Computed values

We ran r²SCAN+rVV10 with HSE06 band edges on the point defect Se_i in tetragonal ordered CdTe0.5Se0.5 in I-42d, tetragonal (defect formation energy minimized over growth conditions) (remark: further charges may be stable) and found that its defect formation energy ΔH_D,q (q = +2, E_F = E_V) is 1.29 eV, its defect formation energy ΔH_D,q (q = +1, E_F = E_V) is 1.55 eV, its defect formation energy ΔH_D,q (q = 0, E_F = E_V) is 1.75 eV and its defect formation energy ΔH_D,q (q = -1, E_F = E_V) is 4.12 eV.
When monoclinic BaFe2S3 in Pm, monoclinic is calculated with DFT-r2SCAN, the occupation n_5p per Ba atom is 6.0, the Ba 5p-band center vs. VBM (occupied states) is -13.26 eV, the occupation n_3d per Fe atom is 6.5, the Fe 3d-band center vs. VBM (occupied states) is -2.91 eV, the occupation n_3p per S atom is 5.0 and the S 3p-band center vs. VBM (occupied states) is -3.20 eV.